Calculated properties

Task: estimate the r²SCAN result for the (10-10) surface of Sr3GaN3 (space group P63/m) (ending in Sr over N and Sr).
Answer: shift of the outer Sr atoms toward the vacuum, relative to the slab midplane -0.05 Å

Q: What does r²SCAN give for the (10-11) surface of BaAu2 (space group P6/mmm) (ending in Au over Ba)?
A: The shift of the outer Au atoms toward the vacuum, relative to the slab midplane is -0.24 Å.

Q: What does r²SCAN give for the (101) D022 TaAl3 surface (terminated by a half layer of Al, with Al and Ta beneath)?
A: The shift of the outer Al atoms toward the vacuum, relative to the slab midplane is -0.13 Å.

Task: estimate the r²SCAN result for the (210) VRhAs surface (space group Pnma) (As-terminated, with V beneath).
Answer: shift of the outer As atoms toward the vacuum, relative to the slab midplane 0.05 Å